r2SCAN predicts that TiNbO7P (Pc) has a G of 73 GPa and a tensile modulus of 184 GPa.
r2SCAN gives Ir7Fe5 (Cmmm) a G of 135 GPa, a tensile modulus of 347 GPa, a Poisson's ratio of 0.28, a crystallographic density Dx of 16.8 g/cm^3, a K of 263 GPa and a universal anisotropy factor AU of 0.56.
r2SCAN predicts that ZrErSb (I4/mmm) has a G of 43.5 GPa, a tensile modulus of 111 GPa, a Poisson's ratio of 0.28, a crystallographic density Dx of 8.47 g/cm^3, a K of 83.6 GPa and a universal anisotropy factor AU of 0.59.
r2SCAN predicts that Al6Ir5Rh (Cmmm) has a G of 121 GPa, a tensile modulus of 312 GPa, a Poisson's ratio of 0.29, a crystallographic density Dx of 12.7 g/cm^3, a K of 245 GPa and a universal anisotropy factor AU of 0.14.